Simulation summary

## InGa₂B₂Bi₅ [R3m, #160], on the lattice of InGa2B2Sb5
r2SCAN results
remark: without LO-TO splitting
highest optical phonon frequency at Γ: 522 cm^-1

## MgSnP2 [I-42d], interstitial P
r2SCAN with HSE06 band edges results
remark: further charges may be stable
(+/3+) transition level above the valence band: 0.17 eV
(+/3+) transition level below the conduction band: 1.92 eV
(0/+) donor level above the valence band: 0.74 eV
(0/+) donor level below the conduction band: 1.35 eV
(−/0) acceptor level above the valence band: 1.34 eV
(−/0) acceptor level below the conduction band: 0.75 eV